Fe3AlH (Pm-3m)
functional: LAK
total spin moment per formula unit: 7.86 μB

Nb2TcH (I4/mcm)
functional: r2SCAN
magnetic moment: 0.00 μB per formula unit

Al2(CN2)C (P-4m2)
functional: r2SCAN
magnetic moment: 0.00 μB per formula unit

CdI2-type manganese(II) iodide
functional: revPBE+D3
remark: D3 may have made this false; in its own antiferromagnetic order
total spin moment per formula unit: 0.00 μB